At the r²SCAN + SOC level, electrons in γ′-GaSe in R-3m shows a maximum PF/τ at 300 K of 15 ×10¹⁰ W/(m K² s), a maximum PF/τ at 600 K of 42 ×10¹⁰ W/(m K² s) and a maximum PF/τ at 900 K of 74 ×10¹⁰ W/(m K² s). According to r²SCAN + SOC, electrons in Sn4Sr4O11 in P1 has a (S²σ/τ)_max at T = 300 K subject to abs(S) ≥ 100 μV/K of 13 ×10¹⁰ W/(m K² s). At the r²SCAN + SOC level, electrons in Ba3TiO5 in I4/mcm shows a maximum PF/τ at 300 K of 14 ×10¹⁰ W/(m K² s), a maximum PF/τ at 600 K of 29 ×10¹⁰ W/(m K² s) and a maximum PF/τ at 900 K of 35 ×10¹⁰ W/(m K² s). According to r²SCAN + SOC, electrons in AlTlO2 in Fd-3m has a (S²σ/τ)_max at T = 300 K subject to abs(S) ≥ 100 μV/K of 2.6 ×10¹⁰ W/(m K² s). At the r²SCAN + SOC level, electrons in GaCuGeS4 in I-4 shows a maximum PF/τ at 300 K of 7.7 ×10¹⁰ W/(m K² s), a maximum PF/τ at 600 K of 22 ×10¹⁰ W/(m K² s) and a maximum PF/τ at 900 K of 38 ×10¹⁰ W/(m K² s). At the r²SCAN + SOC level, holes in CuHg2GaSe4 in I-42m (remark: The undoped crystal's own electrons and holes change the coefficient by 10 μV/K or more up to 10¹⁹ per cm³ at 300 K, up to 10²⁰ at 600 K and up to 10²⁰ at 900 K, and the second set's often at heavier doping and lower temperature too. Those values, of which some even have their sign reversed, hang on the gap, and on giving electrons and holes the same relaxation time. r2SCAN can close a real gap) shows a (S²σ/τ)_max at T = 300 K subject to abs(S) ≥ 100 μV/K of 10 ×10¹⁰ W/(m K² s). According to HSE06 + SOC, holes in AlGaMgS4 in I-4 has a maximum PF/τ at 300 K of 37 ×10¹⁰ W/(m K² s), a maximum PF/τ at 600 K of 39 ×10¹⁰ W/(m K² s) and a maximum PF/τ at 900 K of 41 ×10¹⁰ W/(m K² s). According to r²SCAN + SOC, electrons in Sr2Zn3O5 in Immm (remark: The undoped crystal's own electrons and holes change the coefficient by 10 μV/K or more up to 10¹⁸ per cm³ at 900 K, and the second set's often at heavier doping and lower temperature too. Those values hang on the gap, and on giving electrons and holes the same relaxation time. r2SCAN usually makes a gap too narrow. HSE06 gives these bands a gap of 2.01 eV) has a maximum PF/τ at 300 K of 2.3 ×10¹⁰ W/(m K² s), a maximum PF/τ at 600 K of 6.4 ×10¹⁰ W/(m K² s) and a maximum PF/τ at 900 K of 12 ×10¹⁰ W/(m K² s). According to HSE06 + SOC, electrons in AlNaK2P2 in Ibam has a (S²σ/τ)_max at T = 300 K subject to abs(S) ≥ 100 μV/K of 7.4 ×10¹⁰ W/(m K² s). At the r²SCAN + SOC level, electrons in Ag3PO4 in Pmn21 (remark: The undoped crystal's own electrons and holes change the coefficient by 10 μV/K or more up to 10¹⁸ per cm³ at 600 K and up to 10¹⁹ at 900 K, and the second set's often at heavier doping and lower temperature too. Those values hang on the gap, and on giving electrons and holes the same relaxation time. r2SCAN usually makes a gap too narrow. HSE06 gives these bands a gap of 1.85 eV) shows a maximum PF/τ at 300 K of 2.7 ×10¹⁰ W/(m K² s), a maximum PF/τ at 600 K of 7.5 ×10¹⁰ W/(m K² s) and a maximum PF/τ at 900 K of 14 ×10¹⁰ W/(m K² s). At the HSE06 + SOC level, electrons in CuSrSb in P63/mmc shows a maximum PF/τ at 300 K of 32 ×10¹⁰ W/(m K² s), a maximum PF/τ at 600 K of 85 ×10¹⁰ W/(m K² s) and a maximum PF/τ at 900 K of 130 ×10¹⁰ W/(m K² s). According to HSE06 + SOC, holes in rhombohedral NbKO3 in R3m has a maximum PF/τ at 300 K of 39 ×10¹⁰ W/(m K² s), a maximum PF/τ at 600 K of 71 ×10¹⁰ W/(m K² s) and a maximum PF/τ at 900 K of 94 ×10¹⁰ W/(m K² s).